Computed values

La3CoGa (space group C2/m) by r²SCAN -> elastic constant (C46) 9.2 GPa
tetragonal NbIr4Zn3 (space group P4/mmm, tetragonal) by r²SCAN -> elastic constant (C11) 395 GPa, elastic constant (C12) 129 GPa, elastic constant (C13) 210 GPa, elastic constant (C33) 324 GPa, elastic constant (C44) 126 GPa, elastic constant (C66) 75.9 GPa
orthorhombic Au3NbTe2Se2 (space group Cmm2, orthorhombic) by r²SCAN+rVV10 and r²SCAN -> elastic constant (C11) 65.5 GPa, elastic constant (C12) 25.6 GPa, elastic constant (C13) 20.0 GPa, elastic constant (C22) 61.3 GPa, elastic constant (C23) 18.6 GPa, elastic constant (C33) 65.2 GPa
rhombohedral CaGe(BO3)2 (space group R-3, rhombohedral) by r²SCAN -> elastic constant (C11) 342 GPa, elastic constant (C12) 97.9 GPa, elastic constant (C13) 81.6 GPa, elastic constant (C33) 165 GPa, elastic constant (C44) 53.7 GPa, elastic constant (C14) 18.1 GPa
V2IrB2 (space group Pnnm) by r²SCAN -> elastic constant (C11) 530 GPa, elastic constant (C12) 140 GPa, elastic constant (C13) 256 GPa, elastic constant (C22) 585 GPa, elastic constant (C23) 253 GPa, elastic constant (C33) 314 GPa
Sr5CaSb4 (space group C2/m) by r²SCAN+rVV10 -> elastic constant (C46) 0.0 GPa
tetragonal Zr5VFe4 (space group P4/mmm, tetragonal) by r²SCAN -> elastic constant (C11) 221 GPa, elastic constant (C12) 55.7 GPa, elastic constant (C13) 57.7 GPa, elastic constant (C33) 218 GPa, elastic constant (C44) 35.1 GPa, elastic constant (C66) 48.0 GPa
monoclinic BaCoN3 (space group C2/m, monoclinic) by r²SCAN -> elastic constant (C46) -0.5 GPa
triclinic MnFe3V2(PO4)6 (space group P1, triclinic) by r²SCAN+U -> elastic constant (C44) 56.9 GPa, elastic constant (C55) 47.9 GPa, elastic constant (C66) 46.2 GPa, elastic constant (C14) -7.6 GPa, elastic constant (C15) -20.8 GPa, elastic constant (C16) 3.7 GPa
rhombohedral AgBi2RuO6 (space group R3, rhombohedral) by r²SCAN -> elastic constant (C11) 157 GPa, elastic constant (C12) 144 GPa, elastic constant (C13) 57.1 GPa, elastic constant (C33) 72.0 GPa, elastic constant (C44) 27.8 GPa, elastic constant (C14) -4.4 GPa
trigonal FeMoTe2 (space group P3m1, trigonal) by r²SCAN+rVV10 -> elastic constant (C11) 140 GPa, elastic constant (C12) 52.8 GPa, elastic constant (C13) 10.3 GPa, elastic constant (C33) 42.7 GPa, elastic constant (C44) 9.9 GPa, elastic constant (C14) 1.7 GPa
cubic VWMo2 (space group Fm-3m, cubic) by r²SCAN -> elastic constant (C11) 478 GPa, elastic constant (C12) 164 GPa, elastic constant (C44) 94.1 GPa
orthorhombic BaCa2Ag2 (space group Cmc2_1, orthorhombic) by r²SCAN -> elastic constant (C11) 30.0 GPa, elastic constant (C12) 24.3 GPa, elastic constant (C13) 22.7 GPa, elastic constant (C22) 40.7 GPa, elastic constant (C23) 18.2 GPa, elastic constant (C33) 35.6 GPa
cubic Ga8SbAs7 (space group F-43m, cubic) by r²SCAN -> elastic constant (C11) 112 GPa, elastic constant (C12) 48.0 GPa, elastic constant (C44) 57.2 GPa
orthorhombic Ca6Mg5Ga (space group Immm, orthorhombic) by r²SCAN -> elastic constant (C44) 31.5 GPa, elastic constant (C55) 8.0 GPa, elastic constant (C66) 30.7 GPa
monoclinic Ba2PdSn2 (space group C2/m, monoclinic) by r²SCAN -> elastic constant (C11) 51.3 GPa, elastic constant (C12) 30.7 GPa, elastic constant (C13) 16.8 GPa, elastic constant (C22) 57.4 GPa, elastic constant (C23) 24.4 GPa, elastic constant (C33) 81.7 GPa
hexagonal SrZnGe (space group P6_3/mmc, hexagonal) by r²SCAN -> elastic constant (C11) 131 GPa, elastic constant (C12) 21.6 GPa, elastic constant (C13) 25.4 GPa, elastic constant (C33) 71.9 GPa, elastic constant (C44) 35.8 GPa
triclinic Co7Al12 (space group P-1, triclinic) by r²SCAN -> elastic constant (C45) 7.8 GPa, elastic constant (C46) 8.3 GPa, elastic constant (C56) 6.4 GPa
triclinic CuRuF6 (space group P-1, triclinic) by r²SCAN -> elastic constant (C45) -1.2 GPa, elastic constant (C46) 4.4 GPa, elastic constant (C56) -21.5 GPa
MoRu2 (space group C2/m) by r²SCAN -> elastic constant (C11) 523 GPa, elastic constant (C12) 187 GPa, elastic constant (C13) 203 GPa, elastic constant (C22) 525 GPa, elastic constant (C23) 204 GPa, elastic constant (C33) 519 GPa
MnFeGaO4 (space group Imma) by r²SCAN+U -> elastic constant (C44) 88.9 GPa, elastic constant (C55) 91.9 GPa, elastic constant (C66) 41.0 GPa
tetragonal ZrTiIn2 (space group P4/mmm, tetragonal) by r²SCAN -> elastic constant (C11) 147 GPa, elastic constant (C12) 70.6 GPa, elastic constant (C13) 67.6 GPa, elastic constant (C33) 161 GPa, elastic constant (C44) 80.1 GPa, elastic constant (C66) 66.0 GPa
orthorhombic Ba2In5As5 (space group Pnma, orthorhombic) by r²SCAN+rVV10 -> elastic constant (C11) 75.8 GPa, elastic constant (C12) 32.0 GPa, elastic constant (C13) 23.0 GPa, elastic constant (C22) 94.4 GPa, elastic constant (C23) 26.5 GPa, elastic constant (C33) 93.2 GPa
monoclinic C16H19OP (space group Pc, monoclinic) by r²SCAN+rVV10 -> elastic constant (C11) 19.5 GPa, elastic constant (C12) 7.8 GPa, elastic constant (C13) 8.6 GPa, elastic constant (C22) 23.7 GPa, elastic constant (C23) 7.3 GPa, elastic constant (C33) 21.5 GPa
K2PbO2 (space group P-1) by r²SCAN -> elastic constant (C44) 12.1 GPa, elastic constant (C55) 15.8 GPa, elastic constant (C66) 13.5 GPa, elastic constant (C14) -1.5 GPa, elastic constant (C15) 1.5 GPa, elastic constant (C16) -2.2 GPa
monoclinic Ca4LuO(BO3)3 (space group Cm, monoclinic) by r²SCAN -> elastic constant (C44) 26.7 GPa, elastic constant (C55) 47.8 GPa, elastic constant (C66) 59.1 GPa, elastic constant (C15) 8.4 GPa, elastic constant (C25) 2.8 GPa, elastic constant (C35) 4.3 GPa
monoclinic Sc4AsP2S (space group P2/m, monoclinic) by r²SCAN -> elastic constant (C46) 16.8 GPa
triclinic Na2Cu5Si4O14 (space group P-1, triclinic) by r²SCAN -> elastic constant (C11) 138 GPa, elastic constant (C12) 60.0 GPa, elastic constant (C13) 69.2 GPa, elastic constant (C22) 119 GPa, elastic constant (C23) 69.5 GPa, elastic constant (C33) 225 GPa
monoclinic La4Bi3Se (space group P2/c, monoclinic) by r²SCAN+rVV10 -> elastic constant (C11) 98.4 GPa, elastic constant (C12) 29.8 GPa, elastic constant (C13) 43.9 GPa, elastic constant (C22) 98.7 GPa, elastic constant (C23) 43.9 GPa, elastic constant (C33) 84.5 GPa
TiV2W5 (space group I4/mmm) by r²SCAN -> elastic constant (C11) 377 GPa, elastic constant (C12) 203 GPa, elastic constant (C13) 195 GPa, elastic constant (C33) 381 GPa, elastic constant (C44) 57.2 GPa, elastic constant (C66) 55.6 GPa
orthorhombic MoCrRuPt (space group Pmmm, orthorhombic) by r²SCAN -> elastic constant (C44) 178 GPa, elastic constant (C55) 193 GPa, elastic constant (C66) 153 GPa
monoclinic MnNiSi2 (space group P2_1, monoclinic) by r²SCAN -> elastic constant (C44) 112 GPa, elastic constant (C55) 112 GPa, elastic constant (C66) 110 GPa, elastic constant (C15) 5.4 GPa, elastic constant (C25) -13.5 GPa, elastic constant (C35) -0.2 GPa